Simulation summary

Q: What does r2SCAN give for Zn2Sr2Sb2O (P63/mmc, no. 194)?
A: The average volume per atom is 24 Å3/atom.